W2TiSi2C5 in R3m was studied in optB86b-vdW, where its N(E) within ~0.2 eV of E$_F$ equals 0.367 states/eV per atom.
a-Ge-Te-Sb (37 at.% Te and 18 at.% Sb, balance Ge) was studied in r2SCAN with HSE06's shift (remark: a learned potential made the glass), where its refractive index at 1550 nm equals 4.907.